First-principles data

Within hybrid DFT (HSE06), PaIBr2 [Imm2] is found to have a calculated minimum direct band gap of 1.45 eV.